{"formula": "Cu₂Ti", "sg": "Cmcm", "xc": "r2SCAN", "remark": "without LO-TO splitting", "ω_max(Γ) [cm^-1]": 276}
{"formula": "Mo₂NbC₂", "sg": "R3̄m", "xc": "PBEsol", "remark": "without LO-TO splitting", "ω_max(Γ) [cm^-1]": 660}
{"formula": "KEuPdO3", "sg": "C2/m", "xc": "PBEsol+U", "remark": "without LO-TO splitting", "ω_max(Γ) [cm^-1]": 696}
{"formula": "CsH₂I", "sg": "Pmmn", "xc": "PBEsol", "remark": "without LO-TO splitting", "ω_max(Γ) [cm^-1]": 4073}
{"formula": "CuNaC₂", "sg": "P4/mmm", "case": "+1% uniaxial strain along [100], other dimensions held", "xc": "r2SCAN", "remark": "without LO-TO splitting", "ω_max(Γ) [cm^-1]": 2000}
{"formula": "RePbO₄Cl", "sg": "Pmn2₁", "xc": "r2SCAN", "remark": "without LO-TO splitting", "ω_max(Γ) [cm^-1]": 1005}
{"formula": "Tl3TaO4", "sg": "P63/m", "xc": "r2SCANh", "remark": "without LO-TO splitting", "ω_max(Γ) [cm^-1]": 774}
{"formula": "ScY₃Mg₂", "sg": "P4/mmm", "xc": "r2SCAN", "remark": "without LO-TO splitting", "ω_max(Γ) [cm^-1]": 225}